First-principles data

When BaPd2O4 in I41/a is calculated with r2SCAN, the formation energy per atom is -1.28 eV per atom.
When orthorhombic YScPdAu in No. 38 is calculated with r2SCAN, the 5d-projected electron count per Au site in the occupied bands is 9.5 and the centroid of the occupied Au 5d PDOS (EF = 0) is -5.48 eV.